Computed values

Crystal; Symmetry; Method; Result
VZnAl2; I4/mmm; r2SCAN; "unit cell volume 116.3 Å³; number of atoms in the cell 8"
KAg3ZrSe4; P-43m; r2SCAN; "unit cell volume (Z = 1) 273.2 Å³; volume per atom 30.35 Å³"
FeCoB2; I-4m2; PBEsol; unit cell volume (Z = 4) 123.2 Å³
RbNaPtC2; P3m1; HSE06; "unit cell volume 117.7 Å³; number of formula units Z 1; volume per atom 23.54 Å³"
PtPd6Cu; P4/mmm; PET-OMat-S (machine-learned potential); unit cell volume (Z = 1) 119.3 Å³
alpha-sodium tetraborate; P-1; r2SCAN+rVV10; "unit cell volume (52 atoms) 569.4 Å³; volume per atom 10.95 Å³"
Na4AuPbSb; R3m; r2SCAN; "unit cell volume (hexagonal axes) 556.9 Å³; number of formula units Z 3; volume per atom 26.52 Å³"
ZrSnO4; I4_1/amd; MACE-MPA-0+D3(BJ) (machine-learned potential); "unit cell volume 325.3 Å³; number of atoms in the cell 24"
Fe3PtNi2; Cmmm; r2SCAN; unit cell volume (12 atoms) 145.4 Å³
WRe2S5Te; P3m1; rVV10; "unit cell volume (9 atoms) 175.8 Å³; volume per atom 19.54 Å³"
Cd4TeSSe2; Pm; Stillinger-Weber (force field); "unit cell volume 227.3 Å³; number of formula units Z 1"
Cd4SnSiO8; P2/m; HISS; unit cell volume (14 atoms) 162.0 Å³